Calculated properties

crystal & symmetry & method & remark & highest zone-center phonon frequency [cm-1] \\
\hline
ordered Mg$_{0.75}$Hg$_{0.25}$S & P$\bar{4}$3m & optB88-vdW & without LO-TO splitting & 344 \\
Zn$_2$AgLa & F$\bar{4}$3m & MACE-MPA-0 (machine-learned potential) & without LO-TO splitting & 136 \\